Calculated properties

| Crystal | Symmetry | Functional | Result |
|---|---|---|---|
| Cl5LiNaPu | C2/c | r²SCAN+U | field gradient Vzz (Na) 0.94 ×10²¹ V/m²; field gradient's asymmetry (Na) 0.77; quadrupole coupling size (Na) 2.37 MHz; highest NQR line (Na) 1.30 MHz; field gradient Vzz (Li) -0.025 ×10²¹ V/m²; field gradient's asymmetry (Li) 0.99 |
| Ca2Mo3O8 | R3m | HSE06 | energy of formation -2.4 eV/atom |